First-principles data

At the BEEF-vdW level, the ScY₂Te₂(100) surface (P4/mbm, #127) (12.0 Å thick) shows an E_vac − E_F of 3.69 eV.
At the r2SCAN level, migration of the platinum interstitial in aluminium nitride (AlN) (wurtzite, net charge 0) (remark: this method missed its lab check) shows an energy barrier for diffusion within the (0 0 1) plane of 1.27 eV.
At the r2SCAN+rVV10 level, C14H6Cl2CuN2O8 (P-1) shows a B/G of 2.90, a v_l of 3.35 km s⁻¹, a transverse sound velocity of 1.63 km s⁻¹, a v_m of 1.83 km s⁻¹, a Debye temperature θ_D of 238 K and a minimum lattice thermal conductivity of 0.70 W/(m K).
According to r2SCAN, InPd₂Y (Fm-3m, #225) has a Drude plasma frequency of 6.00 eV, a square root of the mean-square Fermi velocity of 7.40 ×10⁵ m/s and an interconnect figure of merit ρλ of 10.4 ×10⁻¹⁶ Ω m².
At the GW (G0W0 from r2SCAN) level, Zr₂Ca₃O₇ (Cmcm, #63) shows a calculated E_gap of 5.77 eV.
At the r2SCAN with HSE06 band edges level, an aluminum-for-beryllium substitution in BeZnSi₂N₄ (I-4, #82) (growth conditions giving the lowest defect formation energy) shows a formation energy for E_F in the middle of the band gap of -0.41 eV.
At the r2SCAN with HSE06 band edges level, Cu vacancy in Cu2MgO4 (I41/a) (remark: further charges may be stable) shows an unpaired-electron count n_unp at a net charge of +3 of 0.00, an unpaired-electron count n_unp at a net charge of +2 of 1 and an unpaired-electron count n_unp at a net charge of -1 of 0.00.
At the r2SCAN level, InAg₅Mg₃ (P6₃/mcm, #193) shows a resistivity × MFP, worst axis of 17.2 ×10⁻¹⁶ Ω m².
At the r2SCAN level, the (010) surface of CuGaTeS (Cc) (ending in Cu over TeS, from the bulk band edges) shows a surface EA of 4.12 eV.
According to HSE06 with spin–orbit coupling, electrons in the conduction band of BaSbO₂Cl (Cmcm, #63) has a thermopower S with 1e+18 carriers/cm³ at 900 K of -677 μV K⁻¹, a thermopower S with 1e+19 carriers/cm³ at 900 K of -479 μV K⁻¹, a thermopower S with 1e+20 carriers/cm³ at 900 K of -282 μV K⁻¹ and a thermopower S with 1e+21 carriers/cm³ at 900 K of -96 μV K⁻¹.
According to HSE06, VCa₅O₆ (C2/m, #12) (remark: not the ground state) has a lowest ω_opt(Γ) (< 0 if imaginary) of 185.8 cm⁻¹.
At the r2SCAN level, Sn₂AlLa (P4/mmm, #123) shows a La–Al nearest-neighbor distance of 3.31 angstrom and a shortest Sn–Sn distance of 3.31 angstrom.